First-principles data

[r2SCAN] tetragonal SbTe (space group I4/mmm): lowest ω_opt(Γ) (< 0 if imaginary) = 62.47 1/cm
[r2SCAN+D3(BJ)-ATM] orthorhombic CaO2 (space group Pna2_1): lowest ω_opt(Γ) (< 0 if imaginary) = 139.0 1/cm, orientationally averaged electronic relative permittivity ε_r,∞ = 3.219, mean long-wavelength refractive index = 1.794; vs lab value: CaO2 (tetragonal, I4/mmm): refractive index 1.895 (at 589 nm)
[MACE-MPA-0 (machine-learned potential)] trigonal SrBi2Se6 (space group P-31m): lowest ω_opt(Γ) (< 0 if imaginary) = -88.12 1/cm
[r2SCAN] tetragonal BaAg2As2 (space group I4/mmm): lowest ω_opt(Γ) (< 0 if imaginary) = -34.82 1/cm
[HSEsol] hexagonal Zr2S (space group P6_3/mmc), +0.75% uniaxial strain along [0001]: lowest ω_opt(Γ) (< 0 if imaginary) = 85.87 1/cm
[r2SCAN+D3(BJ)] rhombohedral ScI3 (space group R-3): lowest ω_opt(Γ) (< 0 if imaginary) = 44.82 1/cm
[PET-OMAD-S (machine-learned potential)] D022 VNi3 (space group I4/mmm), +1.5% biaxial strain in the (001) plane, other dimensions held: lowest ω_opt(Γ) (< 0 if imaginary) = 203.3 1/cm
[r2SCAN+D3(BJ)] trigonal TiW2O8 (space group P-3m1): lowest ω_opt(Γ) (< 0 if imaginary) = 14.82 1/cm
[HSE06] trigonal Cd3Hg2ZnS6 (space group P3m1): lowest ω_opt(Γ) (< 0 if imaginary) = 23.49 1/cm
[HSE06] orthorhombic Be8Ta3Ti (space group Fmmm): lowest ω_opt(Γ) (< 0 if imaginary) = -47.47 1/cm
[PBEsol] rhombohedral SrPtCuZn (space group R3m), +0.8% uniaxial strain along [1-100]: lowest ω_opt(Γ) (< 0 if imaginary) = 68.70 1/cm
[r2SCAN] Be4SO3 (space group Amm2), +2% biaxial strain in the (001) plane, other dimensions held: lowest ω_opt(Γ) (< 0 if imaginary) = 147.8 1/cm, orientationally averaged electronic relative permittivity ε_r,∞ = 3.615, mean long-wavelength refractive index = 1.901
[rVV10] monoclinic HfS3 (space group P2_1/m), +3% uniaxial strain along [100], other dimensions held: lowest ω_opt(Γ) (< 0 if imaginary) = 61.11 1/cm
[PBEsol] tetragonal Fe2AlSi (space group P4/mmm): lowest ω_opt(Γ) (< 0 if imaginary) = 218.5 1/cm
[HSE06+D3(BJ)] LaSc2H3At6 (space group Cm): lowest ω_opt(Γ) (< 0 if imaginary) = 56.07 1/cm
[HSE06] Heusler Co2MnGa (space group Fm-3m), -2% biaxial strain in the (111) plane (remark: doubtful): lowest ω_opt(Γ) (< 0 if imaginary) = 179.4 1/cm
[HSE06] orthorhombic Sr2AgCd (space group Amm2), on the lattice of Sr2AgZn: lowest ω_opt(Γ) (< 0 if imaginary) = 69.57 1/cm
[PET-MAD-S 1.6 (machine-learned potential)] trigonal ordered Cd0.25Hg0.75S0.625Te0.375 (space group P3m1): lowest ω_opt(Γ) (< 0 if imaginary) = 12.48 1/cm
[rVV10] SrGa2H6 (space group R3m): lowest ω_opt(Γ) (< 0 if imaginary) = -457.5 1/cm
[r2SCAN] rhombohedral AlZn3 (space group R-3m), +1.5% biaxial strain in the (0001) plane: lowest ω_opt(Γ) (< 0 if imaginary) = 100.7 1/cm
[PET-OMat-S (machine-learned potential)] TaTi3Mo4 (space group Pmmm): lowest ω_opt(Γ) (< 0 if imaginary) = 75.50 1/cm
[PET-OMat-S (machine-learned potential)] cubic Ba2IrNiO6 (space group Fm-3m): lowest ω_opt(Γ) (< 0 if imaginary) = 103.5 1/cm
[MACE-MPA-0+D3(BJ) (machine-learned potential)] tetragonal NaAgIn2S4 (space group I-4): lowest ω_opt(Γ) (< 0 if imaginary) = 45.87 1/cm
[HSE06+D3(BJ)] Sr2H4SeS3 (space group Cm), -1% uniaxial strain along [001]: lowest ω_opt(Γ) (< 0 if imaginary) = 11.32 1/cm